Calculated properties

Within r2SCAN+rVV10, PbEr2Se4 (space group Pnma, no. 62) is found to have an electron mass (along b) of 0.88 m_e, an electron mass (along c) of 1.6 m_e and an electron mass (along a) of 1.9 m_e. PbCdSn2Se4 (space group P2/m, no. 10) ((001) in-plane biaxial strain of -0.8%) was studied in PET-OMAD-S (machine-learned potential), where its lowest optical phonon at the zone centre (negative if imaginary) equals 33.11 cm⁻¹. Within r2SCAN shifted to the HSE06 gap, Li8TaNb7O24 (space group R3, no. 146) is found to have an onset of direct absorption at 1 per μm of 5.11 eV, a calculated onset above band gap of 0.07 eV, an onset of direct absorption at 10 per μm of 5.32 eV, a direct absorption at 589 nm of 0.00 per μm and an efficiency of an ideal solar cell 0.5 μm thick by direct absorption of 0.0 %. Within HSE06, electrons in rock-salt ErSb (space group Fm-3m) is found to have a Seebeck coefficient at 600 K (doping 1e+18 per cm³) of -9 μV/K, a Seebeck coefficient at 600 K (doping 1e+19 per cm³) of -9 μV/K, a Seebeck coefficient at 600 K (doping 1e+20 per cm³) of -10 μV/K and a Seebeck coefficient at 600 K (doping 1e+21 per cm³) of -16 μV/K. Within r2SCAN+SOC, electrons in Mg3ZnO4 (space group R-3m, no. 166) is found to have a highest power factor over relaxation time (300 K) of 2.5 ×10¹⁰ W/(m K² s), a highest power factor over relaxation time (600 K) of 6.8 ×10¹⁰ W/(m K² s) and a highest power factor over relaxation time (900 K) of 12 ×10¹⁰ W/(m K² s). Within r2SCAN+rVV10, Ba3YSb3 (space group C2/c, no. 15) is found to have a mean Bader charge (Ba) of 1.27 e, a mean Bader charge (Y) of 1.68 e and a mean Bader charge (Sb) of -1.83 e. the Ba4WN4Cl2 (001) surface (space group P21/m, no. 11) (outermost layer Ba, subsurface Cl) was studied in r2SCAN+rVV10, where its outer atoms move out from slab middle (Ba) equals -0.07 Å. Within r²SCAN, Au4InSn5 (space group Immm, no. 71) is found to have a bulk modulus of 66 GPa.